Simulation summary

DyPt2In (P63/mmc) | r2SCAN (remark: 4f levels left out) | convex hull distance ΔE_hull: 0.0 meV/atom | electronic DOS g(EF): 0.53 per eV per atom | Sommerfeld constant without mass enhancement: 4.96 mJ/(mol K²) | density: 13.81 g/cm^3 | formation enthalpy with spin-orbit coupling: -1.071 eV/atom